Computed values

| formula | symmetry | functional | result |
|---|---|---|---|
| MoPt2-type VPt₂ | Immm, orthorhombic | DFT-PBEsol | volume of the conventional unit cell (Z = 2) 85.02 Å³ |
| lithium antimonide | P6₃/mmc, hexagonal | DFT (LDA) | volume of the conventional unit cell (8 atoms) 146.4 Å³; volume per atom 18.30 Å³ |
| Mo7TeF48 | Im-3m | HSE06+D3 | volume of the conventional unit cell (112 atoms) 2060 Å³ |
| K₂CeAg₂S₄ | C2/m, monoclinic | DFT-r2SCAN | volume of the conventional unit cell (Z = 2) 441.6 Å³; volume per atom 24.53 Å³ |
| manganese phosphorus triselenide | R-3, rhombohedral | optB88-vdW | volume of the conventional unit cell (hexagonal axes) 706.5 Å³; number of formula units Z 6 |
| Al₃BP₄ | P-43m, cubic | DFT (LDA) | volume of the conventional unit cell 141.0 Å³; number of formula units Z 1; volume per atom 17.63 Å³ |
| SbInSe₂Te | R3m, rhombohedral | PET-OMAD-S+D3(BJ) (machine-learned potential) | volume of the conventional unit cell (hexagonal axes, Z = 3) 383.2 Å³ |
| SiTa | I-4m2 | PET-OMat-S (machine-learned potential) | volume of the conventional unit cell 67.30 Å³; number of atoms in the cell 4 |
| RhNi₂Al₃ | P4/mmm, tetragonal | PET-OMat-S (machine-learned potential) | volume of the conventional unit cell 75.36 Å³; number of formula units Z 1 |
| La₂ScAlO₆ | R-3, rhombohedral | DFT-PBE | volume of the conventional unit cell (hexagonal axes, 30 atoms) 369.5 Å³ |
| Ba₅SrFe₄O₁₂ | Cmmm, orthorhombic | r²SCAN+U | volume of the conventional unit cell 672.8 Å³; number of atoms in the cell 44 |
| cubic indium nitride | - | DFT-r2SCAN | volume of the conventional unit cell (8 atoms) 124.7 Å³; volume per atom 15.58 Å³ |
| Na₂Cd₂O₃ | I4₁md, tetragonal | DFT-r2SCAN | volume of the conventional unit cell 429.0 Å³; number of atoms in the cell 28 |
| Zn₂STe | P3m1, trigonal | PBE+D3(BJ) | volume of the conventional unit cell 95.27 Å³; number of formula units Z 1 |
| Ge₂TeS | P2₁/m, monoclinic | DFT-HSE06 | volume of the conventional unit cell 197.9 Å³; number of atoms in the cell 8 |
| IrNiPd₄ | Amm2, orthorhombic | DFT-r2SCAN | volume of the conventional unit cell 172.7 Å³; number of atoms in the cell 12 |
| CsH2PO4 | P21/m | DFT-r2SCAN | volume of the conventional unit cell 232.2 Å³; number of atoms in the cell 16 |
| HgSb4 | P21/c | DFT-PBE | volume of the conventional unit cell 344.9 Å³; number of formula units Z 2; volume per atom 34.49 Å³ |
| Cu₃In | Pm-3m, cubic | DFT-PBEsol | volume of the conventional unit cell 54.71 Å³; number of atoms in the cell 4 |
| Hf₃ZrO₈ | P-1, triclinic | DFT-PBE | volume of the conventional unit cell 271.3 Å³; number of formula units Z 2; volume per atom 11.30 Å³ |
| Ra₂CrWO₆ | I4/mmm, tetragonal | r²SCAN+U+rVV10 | volume of the conventional unit cell 285.6 Å³; number of formula units Z 2; volume per atom 14.28 Å³ |
| barium azide | Fddd, orthorhombic | MACE-MPA-0+D3(BJ) (machine-learned potential) | volume of the conventional unit cell 949.1 Å³; number of formula units Z 8 |
| GeC₃ | P-4m2, tetragonal | GFN1-xTB (tight binding) | volume of the conventional unit cell (4 atoms) 34.49 Å³ |
| TlAuThTe₃ | Cmcm, orthorhombic | r²SCAN+rVV10 | volume of the conventional unit cell (Z = 4) 768.2 Å³; volume per atom 32.01 Å³ |
| CoCu | P63/mmc | DFT-PBEsol | volume of the conventional unit cell 43.48 Å³; number of formula units Z 2 |
| Rb2LiGaF6 | R-3m | r²SCAN+rVV10 | volume of the conventional unit cell (hexagonal axes) 819.0 Å³; number of formula units Z 6; volume per atom 13.65 Å³ |
| magnesium telluride | F-43m, cubic | SevenNet-l3i5+D3(BJ) (machine-learned potential) | volume of the conventional unit cell (Z = 4) 263.6 Å³; volume per atom 32.95 Å³ |
| Cu3Au-type TiZn₃ | - | PET-OMAD-S (machine-learned potential) | volume of the conventional unit cell 57.24 Å³; number of formula units Z 1; volume per atom 14.31 Å³ |
| BaAgCuPb2 | P4/nmm | PET-MAD-S 1.6 (machine-learned potential) | volume of the conventional unit cell (Z = 2) 267.0 Å³ |
| Sc₂NiZn | Amm2, orthorhombic | DFT-HSE06 | volume of the conventional unit cell 143.4 Å³; number of formula units Z 2; volume per atom 17.93 Å³ |
| In₂Al₃As₃P₂ | Imm2, orthorhombic | GFN1-xTB (tight binding) | volume of the conventional unit cell 464.2 Å³; number of formula units Z 2 |
| Cu₂CdSnSeS₃ | Cm, monoclinic | DFT-r2SCAN | volume of the conventional unit cell (Z = 2) 351.8 Å³ |